{"compound": "CsCl-type BeTi", "method": "r²SCAN", "CIELAB lightness L*": 81, "a* value": -1, "color parameter b*": 1, "C*": 1}
{"compound": "As2Sb4Se3", "space_group": "C2/m", "method": "r2SCAN+rVV10", "CIELAB lightness L*": 82, "a* value": 0.00, "color parameter b*": -1, "C*": 1}